Simulation summary

Ag1 Pt3 Si4 Y2 (P-4m2)
functional: r2SCAN meta-GGA
interband part of Im ε(ω) at a photon energy of 3 eV: 11
interband part of Im ε(ω) at a photon energy of 5 eV: 8.3

ScMgB4 (Immm)
functional: r2SCAN meta-GGA
interband part of Im ε(ω) at a photon energy of 3 eV: 14
interband part of Im ε(ω) at a photon energy of 5 eV: 5.0

Al2 Co1 Fe1 (P4/mmm)
functional: r2SCAN meta-GGA
interband part of Im ε(ω) at a photon energy of 0.5 eV: 16
interband part of Im ε(ω) at a photon energy of 1 eV: 22
interband part of Im ε(ω) at a photon energy of 1.25 eV: 20
interband part of Im ε(ω) at a photon energy of 1.5 eV: 21
interband part of Im ε(ω) at a photon energy of 2 eV: 17

Nb1 Rh5 Zn4 (P4/mmm)
functional: r2SCAN meta-GGA
interband part of Im ε(ω) at a photon energy of 0.5 eV: 76
interband part of Im ε(ω) at a photon energy of 0.75 eV: 48
interband part of Im ε(ω) at a photon energy of 1 eV: 29
interband part of Im ε(ω) at a photon energy of 1.25 eV: 22
interband part of Im ε(ω) at a photon energy of 1.5 eV: 21
interband part of Im ε(ω) at a photon energy of 2 eV: 19

Ti4Ta2C5 (C2/m)
functional: r2SCAN meta-GGA
interband part of Im ε(ω) at a photon energy of 3 eV: 13
interband part of Im ε(ω) at a photon energy of 5 eV: 10

HoPtSi (Pnma)
functional: r2SCAN meta-GGA
interband part of Im ε(ω) at a photon energy of 0.5 eV: 37
interband part of Im ε(ω) at a photon energy of 0.75 eV: 24
interband part of Im ε(ω) at a photon energy of 1 eV: 18
interband part of Im ε(ω) at a photon energy of 1.25 eV: 17
interband part of Im ε(ω) at a photon energy of 1.5 eV: 20
interband part of Im ε(ω) at a photon energy of 2 eV: 14

Au3 Ba1 Ga4 (P4/mmm)
functional: r2SCAN meta-GGA
interband part of Im ε(ω) at a photon energy of 0.5 eV: 50
interband part of Im ε(ω) at a photon energy of 0.75 eV: 34
interband part of Im ε(ω) at a photon energy of 1 eV: 34
interband part of Im ε(ω) at a photon energy of 1.25 eV: 41
interband part of Im ε(ω) at a photon energy of 1.5 eV: 30
interband part of Im ε(ω) at a photon energy of 2 eV: 20

Ba2 Ga3 Zn2 (C2/m)
functional: r2SCAN meta-GGA
interband part of Im ε(ω) at a photon energy of 3 eV: 11
interband part of Im ε(ω) at a photon energy of 5 eV: 4.8

Mg2Pd5GeSi2 (P4/mbm)
functional: r2SCAN meta-GGA
interband part of Im ε(ω) at a photon energy of 0.5 eV: 109
interband part of Im ε(ω) at a photon energy of 0.75 eV: 57
interband part of Im ε(ω) at a photon energy of 1 eV: 50
interband part of Im ε(ω) at a photon energy of 1.25 eV: 35
interband part of Im ε(ω) at a photon energy of 1.5 eV: 23
interband part of Im ε(ω) at a photon energy of 2 eV: 13

ordered NiGa0.5Al0.5 (P4/mmm)
functional: r2SCAN meta-GGA
interband part of Im ε(ω) at a photon energy of 0.5 eV: 9.2
interband part of Im ε(ω) at a photon energy of 0.75 eV: 3.4
interband part of Im ε(ω) at a photon energy of 1 eV: 2.0
interband part of Im ε(ω) at a photon energy of 1.25 eV: 3.7
interband part of Im ε(ω) at a photon energy of 1.5 eV: 4.3
interband part of Im ε(ω) at a photon energy of 2 eV: 7.0

Ni2PdCu9 (P4/mmm)
functional: r2SCAN meta-GGA
interband part of Im ε(ω) at a photon energy of 0.5 eV: 22
interband part of Im ε(ω) at a photon energy of 0.75 eV: 38
interband part of Im ε(ω) at a photon energy of 1 eV: 36
interband part of Im ε(ω) at a photon energy of 1.25 eV: 29
interband part of Im ε(ω) at a photon energy of 1.5 eV: 23
interband part of Im ε(ω) at a photon energy of 2 eV: 17

Ba1 Ga1 In1 Mg2 (I4mm)
functional: r2SCAN meta-GGA
interband part of Im ε(ω) at a photon energy of 3 eV: 11
interband part of Im ε(ω) at a photon energy of 5 eV: 3.9

C24H24F6PS16 (P-1)
functional: r2SCAN+rVV10
interband part of Im ε(ω) at a photon energy of 0.5 eV: 0.15
interband part of Im ε(ω) at a photon energy of 0.75 eV: 0.25
interband part of Im ε(ω) at a photon energy of 1 eV: 1.8
interband part of Im ε(ω) at a photon energy of 1.25 eV: 1.4
interband part of Im ε(ω) at a photon energy of 1.5 eV: 0.11
interband part of Im ε(ω) at a photon energy of 2 eV: 0.17

Ni2 Pd1 Sc5 (I4/mcm)
functional: r2SCAN meta-GGA
interband part of Im ε(ω) at a photon energy of 3 eV: 12
interband part of Im ε(ω) at a photon energy of 5 eV: 6.2

NiRhP (P-62m)
functional: r2SCAN meta-GGA
interband part of Im ε(ω) at a photon energy of 0.5 eV: 31
interband part of Im ε(ω) at a photon energy of 0.75 eV: 29
interband part of Im ε(ω) at a photon energy of 1 eV: 26
interband part of Im ε(ω) at a photon energy of 1.25 eV: 26
interband part of Im ε(ω) at a photon energy of 1.5 eV: 27
interband part of Im ε(ω) at a photon energy of 2 eV: 23

Au1 K1 Te1 (P6_3/mmc)
functional: r2SCAN+rVV10
interband part of Im ε(ω) at a photon energy of 3 eV: 4.2
interband part of Im ε(ω) at a photon energy of 5 eV: 4.9

Zr6CuIn2 (P-62m)
functional: r2SCAN meta-GGA
interband part of Im ε(ω) at a photon energy of 3 eV: 13
interband part of Im ε(ω) at a photon energy of 5 eV: 7.9

Ag2 In2 La1 (I4/mmm)
functional: r2SCAN meta-GGA
interband part of Im ε(ω) at a photon energy of 3 eV: 13
interband part of Im ε(ω) at a photon energy of 5 eV: 4.3

Al5 Ir1 Sc6 (Cmmm)
functional: r2SCAN meta-GGA
interband part of Im ε(ω) at a photon energy of 3 eV: 14
interband part of Im ε(ω) at a photon energy of 5 eV: 7.5

Al8 Co2 Rh1 (Immm)
functional: r2SCAN meta-GGA
interband part of Im ε(ω) at a photon energy of 3 eV: 19
interband part of Im ε(ω) at a photon energy of 5 eV: 15

Au1 Ni1 Si2 Y1 (I-4m2)
functional: r2SCAN meta-GGA
interband part of Im ε(ω) at a photon energy of 0.5 eV: 24
interband part of Im ε(ω) at a photon energy of 0.75 eV: 31
interband part of Im ε(ω) at a photon energy of 1 eV: 24
interband part of Im ε(ω) at a photon energy of 1.25 eV: 17
interband part of Im ε(ω) at a photon energy of 1.5 eV: 14
interband part of Im ε(ω) at a photon energy of 2 eV: 12

Ge5 Nb4 Ti2 (Ibam)
functional: r2SCAN meta-GGA
interband part of Im ε(ω) at a photon energy of 0.5 eV: 66
interband part of Im ε(ω) at a photon energy of 0.75 eV: 48
interband part of Im ε(ω) at a photon energy of 1 eV: 38
interband part of Im ε(ω) at a photon energy of 1.25 eV: 27
interband part of Im ε(ω) at a photon energy of 1.5 eV: 22
interband part of Im ε(ω) at a photon energy of 2 eV: 20

Fe1 Ti1 V2 (Immm)
functional: r2SCAN meta-GGA
interband part of Im ε(ω) at a photon energy of 3 eV: 23
interband part of Im ε(ω) at a photon energy of 5 eV: 10

As1 C2 S3 Y6 (C2/m)
functional: r2SCAN meta-GGA
interband part of Im ε(ω) at a photon energy of 0.5 eV: 3.8
interband part of Im ε(ω) at a photon energy of 0.75 eV: 0.62
interband part of Im ε(ω) at a photon energy of 1 eV: 0.34
interband part of Im ε(ω) at a photon energy of 1.25 eV: 0.41
interband part of Im ε(ω) at a photon energy of 1.5 eV: 1.5
interband part of Im ε(ω) at a photon energy of 2 eV: 5.7

Nb4 Rh1 (Fmmm)
functional: r2SCAN meta-GGA
interband part of Im ε(ω) at a photon energy of 3 eV: 19
interband part of Im ε(ω) at a photon energy of 5 eV: 15

LaNiCuGa5 (Imm2)
functional: r2SCAN meta-GGA
interband part of Im ε(ω) at a photon energy of 0.5 eV: 58
interband part of Im ε(ω) at a photon energy of 0.75 eV: 38
interband part of Im ε(ω) at a photon energy of 1 eV: 31
interband part of Im ε(ω) at a photon energy of 1.25 eV: 26
interband part of Im ε(ω) at a photon energy of 1.5 eV: 32
interband part of Im ε(ω) at a photon energy of 2 eV: 28

Co5 Fe4 (I4/mmm)
functional: r2SCAN meta-GGA
interband part of Im ε(ω) at a photon energy of 3 eV: 18
interband part of Im ε(ω) at a photon energy of 5 eV: 5.0

Sc5AgZn4 (P4/mmm)
functional: r2SCAN meta-GGA
interband part of Im ε(ω) at a photon energy of 0.5 eV: 33
interband part of Im ε(ω) at a photon energy of 0.75 eV: 17
interband part of Im ε(ω) at a photon energy of 1 eV: 11
interband part of Im ε(ω) at a photon energy of 1.25 eV: 16
interband part of Im ε(ω) at a photon energy of 1.5 eV: 19
interband part of Im ε(ω) at a photon energy of 2 eV: 14

Mg1 Pt8 Y3 (R3m)
functional: r2SCAN meta-GGA
interband part of Im ε(ω) at a photon energy of 3 eV: 12
interband part of Im ε(ω) at a photon energy of 5 eV: 6.2

Ag1 Zn2 Zr1 (Cmcm)
functional: r2SCAN meta-GGA
interband part of Im ε(ω) at a photon energy of 0.5 eV: 51
interband part of Im ε(ω) at a photon energy of 0.75 eV: 44
interband part of Im ε(ω) at a photon energy of 1 eV: 34
interband part of Im ε(ω) at a photon energy of 1.25 eV: 26
interband part of Im ε(ω) at a photon energy of 1.5 eV: 24
interband part of Im ε(ω) at a photon energy of 2 eV: 19

Cu2 Ni5 Zn1 (I4/mmm)
functional: r2SCAN meta-GGA
interband part of Im ε(ω) at a photon energy of 0.5 eV: 95
interband part of Im ε(ω) at a photon energy of 0.75 eV: 67
interband part of Im ε(ω) at a photon energy of 1 eV: 51
interband part of Im ε(ω) at a photon energy of 1.25 eV: 36
interband part of Im ε(ω) at a photon energy of 1.5 eV: 26
interband part of Im ε(ω) at a photon energy of 2 eV: 19

Sm2 Tl1 (Pmmn)
functional: r2SCAN meta-GGA
interband part of Im ε(ω) at a photon energy of 0.5 eV: 43
interband part of Im ε(ω) at a photon energy of 0.75 eV: 41
interband part of Im ε(ω) at a photon energy of 1 eV: 30
interband part of Im ε(ω) at a photon energy of 1.25 eV: 27
interband part of Im ε(ω) at a photon energy of 1.5 eV: 25
interband part of Im ε(ω) at a photon energy of 2 eV: 18